Calculated properties

Task: estimate the RPBE result for Be₅Zr (No. 191).
Answer: conventional cell volume 63.79 Å³ and number of formula units Z 1

Q: What does MACE-MPA-0 (machine-learned potential) give for Ba₂Ca₂As₂O (No. 139)?
A: The cell volume (14 atoms) is 387.5 Å³.

Task: estimate the GGA-PBEsol result for TaMo₃C₂N₂ (No. 187).
Answer: unit cell volume (8 atoms) 81.81 Å³

Q: What does PBE0 give for BaThO₃ (No. 74)?
A: The cell volume V (20 atoms) is 364.2 Å³.

Q: What does r²SCAN give for CuZnAuSiTe₄ (No. 82)?
A: The unit-cell volume (16 atoms) is 446.6 Å³.

Task: estimate the r2SCAN+rVV10 result for Cd₃ZnTe₄ (No. 121).
Answer: volume of the unit cell 525.3 Å³, number of formula units Z 2 and volume per atom 32.83 Å³

Q: What does r²SCAN give for Rb4Pb9 (I4mm)?
A: The volume of the conventional unit cell (Z = 2) is 1133 Å³.

Task: estimate the GGA-PBEsol result for La₂ScIn₃Te₆ (No. 8).
Answer: conventional cell volume (24 atoms) 805.6 Å³

Task: estimate the GGA-PBEsol result for Hg2SeTe (R3m).
Answer: cell volume (hexagonal axes) 381.4 Å³, number of formula units Z 3 and volume per atom 31.78 Å³

Task: estimate the r2SCAN+rVV10 result for InSnSiSb (No. 7).
Answer: unit cell volume 1004 Å³ and number of formula units Z 8

Q: What does SevenNet-l3i5 (machine-learned potential) give for Rh₂CoAl₃ (No. 65)?
A: The unit cell volume is 155.8 Å³, the number of formula units Z is 2 and the volume per atom is 12.98 Å³.

Q: What does HSE06+D3 give for WSe₂ (No. 187)?
A: The unit cell volume (6 atoms) is 113.8 Å³.